Calculated properties

Calculations on SrBi<sub>2</sub>Te<sub>4</sub> (space group R-3m, #166) with r2SCAN+rVV10 yield a volume per atom of 35.8 A^3/atom.